Calculated properties

Task: estimate the r2SCAN+rVV10 result for CaP(10-10) deposited on orthorhombic BaTiO3(010).
Answer: W_sep 1.25 J/m2, shortest nearest-neighbor distance across the interface 1.67 Å and dipole potential step across the interface -1.18 eV

Q: What does r2SCAN+rVV10 give for TiAlN2(110) [rock salt (100)] deposited on TiN(100), lattice match 2?
A: The W_sep is 3.65 J/m2, the shortest nearest-neighbor distance across the interface is 1.97 Å and the interfacial contact potential is -0.310 eV.

Q: What does r2SCAN+rVV10 give for LiF(100) deposited on SnF4(001)?
A: The W_sep is 0.204 J/m2, the shortest nearest-neighbor distance across the interface is 2.21 Å and the dipole potential step across the interface is 0.217 eV.

Task: estimate the r2SCAN+rVV10 result for LiAlSi(110) deposited on ZnTe(110).
Answer: W_sep 1.36 J/m2, shortest nearest-neighbor distance across the interface 2.42 Å and dipole potential step across the interface -0.41 eV

Q: What does r2SCAN+rVV10 give for a Pb(111) coating on polar orthorhombic hafnia-structured ZrO2(210) (remark: this method failed a lab check: a work of adhesion's change between two substrates)?
A: The W_sep is 0.61 J/m2, the work of adhesion Wad (at most 2γ_metal) is 0.61 J/m2 and the equilibrium wetting angle θeq is 72 degrees.

Task: estimate the r2SCAN+rVV10 result for PdCu3(100) deposited on In(001).
Answer: W_sep 2.61 J/m2, shortest nearest-neighbor distance across the interface 2.52 Å and interfacial contact potential 0.92 eV

Q: What does r2SCAN+rVV10 give for ZrSi(010) deposited on Li2CN2(101) (remark: this method failed a lab check: work of separation)?
A: The W_sep is 0.43 J/m2.

Q: What does r2SCAN+rVV10 give for RuAl(111) deposited on BaMoO4(101) (remark: this method failed a lab check: work of separation)?
A: The W_sep is 0.943 J/m2.

Task: estimate the r2SCAN+rVV10 result for TbTe(100) deposited on Ti2GaN(10-10).
Answer: W_sep 1.01 J/m2, shortest nearest-neighbor distance across the interface 2.65 Å and interfacial contact potential -0.902 eV

Task: estimate the r2SCAN+rVV10 result for ZrGeO4(001) deposited on BaS(100).
Answer: W_sep 0.716 J/m2, shortest nearest-neighbor distance across the interface 2.18 Å and dipole potential step across the interface 1.40 eV

Q: What does r2SCAN+rVV10 give for HfB2(10-11) deposited on SrMg2As2(0001), lattice match 2 (remark: this method failed a lab check: work of separation)?
A: The W_sep is 1.42 J/m2.

Task: estimate the r2SCAN+rVV10 result for Cr5B3(112) deposited on CoSi2(111).
Answer: W_sep 5.01 J/m2, shortest nearest-neighbor distance across the interface 2.07 Å and interfacial contact potential -1.33 eV